Simulation summary

1. HgCd2Cl6 [R-3m]: r²SCAN+rVV10 total magnetic moment 0.00 μB/formula unit
2. Ca2Co3Ge5 [No. 15]: DFT-r2SCAN total magnetic moment 0.00 μB/formula unit
3. TmSb [No. 225]: DFT-PBEsol (remark: doubtful: the run may have ended in a false, metastable or unconverged electronic or spin state; other calculations of this phase find no net moment) total magnetic moment 1.54 μB/formula unit
4. LiAsTe2 [No. 166]: HSE06+D3 total magnetic moment 0.00 μB/formula unit
5. LiCa2OsH6 [No. 225]: DFT-r2SCAN total magnetic moment 0.00 μB/formula unit
6. Cu6ThO8 [No. 225]: DFT-r2SCAN total magnetic moment 0.00 μB/formula unit
7. Cu3ScAl4O12 [Im-3]: DFT-r2SCAN total magnetic moment 0.00 μB/formula unit
8. Ag3Bi3NpS8 [No. 166]: DFT-r2SCAN total magnetic moment 3.0 μB/formula unit
9. KGaSi7Te12 [P1]: DFT-HSE06 total magnetic moment 0.00 μB/formula unit
10. Cs2Rb4Co2O5 [No. 136]: DFT-r2SCAN total magnetic moment 0.00 μB/formula unit
11. Sc4Al2N [No. 139]: r²SCAN+rVV10 total magnetic moment 0.00 μB/formula unit
12. RuPt6Ni [No. 123]: MS0 (remark: another spin order may be lower) total magnetic moment 1.66 μB/formula unit
13. TaVO5 [Pnma]: r²SCAN+U total magnetic moment 0.00 μB/formula unit
14. LaFe9Si4 [No. 140]: DFT-PBE total magnetic moment 11.05 μB/formula unit
15. Ti5Mn2Os21 [No. 164]: DFT-PBE total magnetic moment 0.39 μB/formula unit
16. MnPt9Au2 [No. 123]: DFT-r2SCAN (remark: another spin order may be lower) total magnetic moment 5.31 μB/formula unit